formula; space group; system; functional; photon energy of the first optically allowed exciton resonance [eV]
trigonal SrNiSO6; P312, #149; biaxially strained by +1% in the (0001) plane; HSE06+BSE; 2.248
triclinic C10H14O4Pt; P-1, #2; biaxially strained by -2.4% in the (001) plane; HSE06+BSE; 2.893